DFT results

Ta₃₇Se₃₀ in #6
functional: r²SCAN+D4
volume of the unit cell: 1374 Å³
number of atoms in the cell: 67